First-principles data

Zn4Sn2TeSe5 in C2/m
functional: hybrid DFT (HSE06)
cell volume V: 537.9 Å³
number of formula units Z: 2
volume per atom: 22.41 Å³

LiW6Se8 in R-3
functional: PET-OMAD-S (machine-learned potential)
cell volume V (hexagonal axes, 45 atoms): 897.0 Å³